Calculated properties

Fdd2 PdF4(010) on P63mc BeO(10-10); r2SCAN+rVV10 with HSE06 band edges; valence band discontinuity ΔEv (positive if higher in PdF₄) -0.740 eV; conduction band discontinuity ΔEc (positive if higher in PdF₄) -7.38 eV
Co3 O4 in Fd-3m; r2SCAN+U; second-order elastic constant C11 302 GPa; second-order elastic constant C12 179 GPa; second-order elastic constant C44 113 GPa
Se4 Te2 W3 in P-6m2, Re_W defect, at (0, 0, 0) on Wyckoff site 1a, growth optimized to form this defect; r2SCAN+rVV10 with HSE06 band edges; ΔHf (EF = E_VBM + Eg/2) 0.45 eV
Al1 Ba1 Ga1 Te4 in P4/nbm, K_Ba defect; hybrid DFT (HSE06); (0/−) defect level above the top of the valence band 0.07 eV; (0/−) defect level below the bottom of the conduction band 1.59 eV
C1 Cr1 Ta1 in P3m1, (11-20) in-plane biaxial strain of -0.75%; PET-OMat-S (machine-learned potential); wavenumber of the lowest-lying optical phonon at the Brillouin zone centre (negative if imaginary) 173.1 1/cm
As2 Bi1 Sr2 in P4/mbm; r2SCAN+rVV10 (remark: metallic, and in good metals electrons carry most of the heat); bulk-to-shear modulus ratio 2.00; longitudinal acoustic velocity 3.61 km s⁻¹; shear wave velocity 1.98 km s⁻¹; mean sound velocity vm 2.21 km s⁻¹; Debye temperature TD 215 K; minimum lattice contribution to the thermal conductivity 0.45 W m⁻¹ K⁻¹
CoFeO(PO4) in Pnma; r2SCAN+U shifted to the HSE06 gap; direct absorption edge (α = 1 μm⁻¹) 3.31 eV; calculated absorption onset relative to the band gap 0.12 eV; direct absorption edge (α = 10 μm⁻¹) 3.47 eV; 589 nm absorption coefficient due to k-conserving transitions 0.00 per μm; limiting efficiency of a 0.5-micrometre-thick solar cell based on the direct absorption spectrum 2.3 %
Sn5F12 in P21/c; DFT (r2SCAN); energy above the ground-state hull 8 meV/atom; cohesive energy 4.09 eV/atom; crystallographic density Dx 4.81 g/cc; heat of formation with spin-orbit effects included -2.497 eV/atom
Ag1 Bi1 Te2 in R-3m, R-3m before relaxation; MS2; E_form -0.14 eV/atom
Ge3 Ta4 Ti1 in I4/mcm; DFT (r2SCAN); E_form -0.52 eV/atom
Ba1 Ga7 Zn5 in Imm2; DFT (r2SCAN); electron occupation of the 5p subshell per barium atom 5.9; centroid of the occupied Ba 5p PDOS (EF = 0) -13.74 eV; electron occupation of the 3d subshell per zinc atom 10; centroid of the occupied Zn 3d PDOS (EF = 0) -7.93 eV; electron occupation of the 4s subshell per gallium atom 1.4; centroid of the occupied Ga 4s PDOS (EF = 0) -5.88 eV
Si2 Zr1 in I4/mmm; DFT (LDA) (remark: doubtful: it includes the strain energy of another functional's geometry); relative energy vs. the Cmcm polymorph 281.7 meV/atom